GGA-PBEsol predicts that Sr2SeS2 (C2/m, monoclinic) (keeping the Ba2SeS2 lattice) has a lowest optical-branch frequency at the BZ center (negative for an imaginary mode) of 32.81 cm-1, a mean clamped-ion dielectric constant of 6.100 and a directionally averaged long-wavelength refractive index of 2.470.
r²SCAN gives η-Ti3NiAl2N a NN Ti–N separation of 2.11 Å and a NN Ni–Al separation of 2.44 Å.
r2SCAN+rVV10 gives Fr3Rb5H8 (R-3m, rhombohedral) a mh (∥ ab) of 0.90 m0 and a c-axis hole effective mass of 0.69 m0.
r2SCAN+rVV10 predicts that Ba2MgBi2 (Cmc2_1, orthorhombic) has an energy above hull (E_hull) of 0.0 meV atom⁻¹, a cohesive energy Ec of 3.29 eV atom⁻¹, a crystal density of 5.98 g/cm3 and an E_form (SOC) of -1.005 eV atom⁻¹.
r²SCAN gives SrYAg2 (P4/mmm, tetragonal) a number of 4d electrons per yttrium atom in filled states of 2.3, a band center ε_4d − EF of occupied Y states of -1.82 eV, a number of 4d electrons per silver atom in filled states of 9.8 and a band center ε_4d − EF of occupied Ag states of -5.10 eV.
r2SCAN+rVV10 gives Na3Y3PaSe8 (R-3m, rhombohedral) an energy above hull (E_hull) of 23 meV atom⁻¹, a cohesive energy Ec of 4.89 eV atom⁻¹, a crystal density of 4.92 g/cm3 and an E_form (SOC) of -1.900 eV atom⁻¹.
HSE predicts that a nearest-neighbor Be(C)–C(i) pair in diamond (carbon) (remark: Be_C–C_i(+2) has rearranged away from the named sites) has a binding energy for Be(C)[+] + C(i)[+] -> (Be(C)-C(i))[2+] (isolated defects minus complex) of 10.67 eV.
r2SCAN+rVV10 shifted to the HSE06 gap predicts that CsPmTiSe4 (P2_1/m, monoclinic) has a refractive index n (λ → ∞) of 2.42, an ε_inf of 5.85, a real part of the complex refractive index at 589 nm of 2.66, a long-wavelength birefringence of 0.127, a birefringence value (Δn) at λ = 589 nm of 0.195 and an optical absorption edge at 1 μm⁻¹ (direct transitions only) of 2.66 eV.
GGA-PBEsol predicts that BaCaNi (P2_1/m, monoclinic) has a lowest optical-branch frequency at the BZ center (negative for an imaginary mode) of 51.00 cm-1.
r2SCAN+rVV10 predicts that glassy Si0.46H0.35N0.19 (ρ = 1.956 g/cm³) (remark: a learned potential made the glass) has a harmonic heat capacity at 100 K of 0.288 J/(g K), a harmonic heat capacity at 150 K of 0.464 J/(g K), a harmonic heat capacity at 200 K of 0.619 J/(g K), a harmonic heat capacity at 250 K of 0.752 J/(g K), a harmonic heat capacity at room temperature of 0.863 J/(g K) and a harmonic heat capacity at 400 K of 1.03 J/(g K).
r²SCAN gives Rh2CrSn (P4/mmm, tetragonal) a Fermi-level density of states g(EF) in the presence of SOC of 0.58 per eV per atom.
r2SCAN, with a core hole gives Ba2BiCdO6 (R-3, rhombohedral) (element: O) a mean O 1s BE (with core hole) of 526.77 eV and a largest O 1s core-level shift between any two sites of 0.00 eV.